{"formula": "W₆NiGa", "sg": "No. 200", "case": "+3.6% biaxial (110) strain at constant perpendicular cell length", "xc": "PET-MAD-S 1.6 (machine-learned potential)", "energy relative to the unstrained cell [meV/atom]": 64.28, "mean in-plane stress, positive in tension [GPa]": 18.26}
{"formula": "ZrAuAl", "sg": "No. 216", "case": "(001) plane strained biaxially by -1%", "xc": "WC", "energy relative to the unstrained cell [meV/atom]": 2.622, "mean in-plane stress, positive in tension [GPa]": -1.933}
{"formula": "AgAuBr2Cl2", "sg": "P-1", "case": "-3% biaxial strain in the (001) plane", "xc": "rVV10", "energy relative to the unstrained cell [meV/atom]": 3.739, "mean in-plane stress, positive in tension [GPa]": -0.807}
{"formula": "ilmenite-type ZnSnO3", "sg": "R-3", "case": "+1.2% uniaxial strain along [0001]", "xc": "rigid-ion Morse (force field)", "energy relative to the unstrained cell [meV/atom]": 1.003, "uniaxial stress, positive in tension [GPa]": 2.357}
{"formula": "Sr2HfO4", "sg": "Pbam", "case": "-3% biaxial strain in the (001) plane", "xc": "r2SCAN+D3(BJ)-ATM", "energy relative to the unstrained cell [meV/atom]": 21.99, "mean in-plane stress, positive in tension [GPa]": -8.196}
{"formula": "Sc₃InN₄", "sg": "No. 221", "case": "(001) plane strained biaxially by -1%", "xc": "LAK", "energy relative to the unstrained cell [meV/atom]": 3.238, "mean in-plane stress, positive in tension [GPa]": -4.309}
{"formula": "FeRuPt₄Ni₄", "sg": "No. 99", "case": "+1.5% biaxial (110) strain at constant perpendicular cell length", "xc": "MACE-MPA-0 (machine-learned potential)", "energy relative to the unstrained cell [meV/atom]": 8.716, "mean in-plane stress, positive in tension [GPa]": 6.701}
{"formula": "Ca₃SiO", "sg": "No. 74", "case": "+1% strain applied along the [100] axis", "xc": "GGA-PBEsol", "energy relative to the unstrained cell [meV/atom]": 0.698, "uniaxial stress, positive in tension [GPa]": 1.207}